compound, space group, functional, net moment [μB/formula unit]
rhombohedral Li2BaMg2Si2, No. 166, DFT-PBE, 0.00